Simulation summary

Task: estimate the r2SCAN result for wurtzite-derived Mg2SbN3 (space group Cmc21) (remark: signs depend on the cell's orientation).
Answer: piezoelectric strain coefficient (d15) -4.7 pC/N, piezoelectric strain coefficient (d24) -4.1 pC/N, piezoelectric strain coefficient (d31) -4.5 pC/N, piezoelectric strain coefficient (d32) -4.8 pC/N and piezoelectric strain coefficient (d33) 10.9 pC/N

Task: estimate the r2SCAN result for SrCu2SiS4 (space group I-42m) (remark: signs depend on the cell's orientation).
Answer: piezoelectric strain coefficient (d14) -8.8 pC/N and piezoelectric strain coefficient (d36) -8.9 pC/N

Q: What does r2SCAN+rVV10 and r2SCAN give for monoclinic SbAsP₂ (space group Cm, monoclinic) (remark: signs depend on the cell's orientation)?
A: The piezoelectric strain coefficient (d11) is 8.8 pC/N, the piezoelectric strain coefficient (d12) is -1.0 pC/N, the piezoelectric strain coefficient (d13) is -3.3 pC/N, the piezoelectric strain coefficient (d15) is 33.4 pC/N, the piezoelectric strain coefficient (d24) is -3.8 pC/N and the piezoelectric strain coefficient (d26) is 1.3 pC/N.

Task: estimate the r2SCAN result for tetragonal AlNi₂Hf₂Sb (space group I4̄2d, tetragonal) (remark: signs depend on the cell's orientation).
Answer: piezoelectric strain coefficient (d14) -2.9 pC/N and piezoelectric strain coefficient (d36) -2.6 pC/N

Task: estimate the r2SCAN result for Y4Al4O11 (space group P1) (remark: signs depend on the cell's orientation).
Answer: piezoelectric strain coefficient (d11) -1.0 pC/N, piezoelectric strain coefficient (d12) 1.7 pC/N, piezoelectric strain coefficient (d13) -0.1 pC/N, piezoelectric strain coefficient (d14) -1.5 pC/N, piezoelectric strain coefficient (d15) 1.5 pC/N and piezoelectric strain coefficient (d16) -0.5 pC/N

Task: estimate the r2SCAN result for Cu2SiSe3 (space group Cc) (remark: signs depend on the cell's orientation).
Answer: piezoelectric strain coefficient (d31) -0.1 pC/N, piezoelectric strain coefficient (d32) -1.3 pC/N, piezoelectric strain coefficient (d33) 2.2 pC/N and piezoelectric strain coefficient (d35) -1.3 pC/N

Task: estimate the r2SCAN result for orthorhombic Al₂BiLaO₆ (space group Imm2, orthorhombic) (remark: signs depend on the cell's orientation).
Answer: piezoelectric strain coefficient (d15) 38.1 pC/N, piezoelectric strain coefficient (d24) 5.7 pC/N, piezoelectric strain coefficient (d31) 4.7 pC/N, piezoelectric strain coefficient (d32) -1.5 pC/N and piezoelectric strain coefficient (d33) 10.1 pC/N

Task: estimate the r2SCAN result for Sr2Ag2SeSF2 (space group P4mm) (remark: signs depend on the cell's orientation).
Answer: piezoelectric strain coefficient (d15) 2.8 pC/N, piezoelectric strain coefficient (d31) 0.4 pC/N and piezoelectric strain coefficient (d33) -0.2 pC/N

Task: estimate the r2SCAN result for CdZn3O4 (space group P3m1) (remark: signs depend on the cell's orientation).
Answer: piezoelectric strain coefficient (d15) -27.7 pC/N, piezoelectric strain coefficient (d22) 2.5 pC/N, piezoelectric strain coefficient (d31) -5.9 pC/N and piezoelectric strain coefficient (d33) 10.9 pC/N

Task: estimate the r2SCAN result for cubic InIrZrMg (space group F4̄3m, cubic) (remark: signs depend on the cell's orientation).
Answer: piezoelectric strain coefficient (d14) -7.3 pC/N

Task: estimate the r2SCAN result for monoclinic Al₂Ag₂Se₃S (space group C2, monoclinic) (remark: signs depend on the cell's orientation).
Answer: piezoelectric strain coefficient (d14) -1.3 pC/N, piezoelectric strain coefficient (d16) -6.6 pC/N, piezoelectric strain coefficient (d21) -5.3 pC/N, piezoelectric strain coefficient (d22) -2.6 pC/N, piezoelectric strain coefficient (d23) 10.8 pC/N and piezoelectric strain coefficient (d25) 7.9 pC/N

Q: What does r2SCAN+U and HSE06 give for rodolicoite (ferric orthophosphate) (remark: signs depend on the cell's orientation)?
A: The piezoelectric strain coefficient (d11) is 4.8 pC/N and the piezoelectric strain coefficient (d14) is -1.4 pC/N.

Q: What does r2SCAN give for tetragonal Sn₂ZnBeAs₄ (space group I4̄2m, tetragonal) (remark: signs depend on the cell's orientation)?
A: The piezoelectric strain coefficient (d14) is -1.4 pC/N and the piezoelectric strain coefficient (d36) is -0.7 pC/N.

Task: estimate the r2SCAN result for CuScS2 (space group P3m1) (remark: signs depend on the cell's orientation).
Answer: piezoelectric strain coefficient (d15) 6.4 pC/N, piezoelectric strain coefficient (d22) -3.2 pC/N, piezoelectric strain coefficient (d31) 0.7 pC/N and piezoelectric strain coefficient (d33) 0.1 pC/N

Task: estimate the r2SCAN+rVV10 and r2SCAN result for monoclinic Zn₃Te₂Se (space group Cc, monoclinic) (remark: signs depend on the cell's orientation).
Answer: piezoelectric strain coefficient (d11) -0.4 pC/N, piezoelectric strain coefficient (d12) 0.4 pC/N, piezoelectric strain coefficient (d13) 0.0 pC/N, piezoelectric strain coefficient (d15) -0.7 pC/N, piezoelectric strain coefficient (d24) -0.3 pC/N and piezoelectric strain coefficient (d26) 0.8 pC/N

Q: What does r2SCAN give for monoclinic Cd₂Si₂AsP₃ (space group C2, monoclinic) (remark: signs depend on the cell's orientation)?
A: The piezoelectric strain coefficient (d34) is 1.5 pC/N and the piezoelectric strain coefficient (d36) is 2.4 pC/N.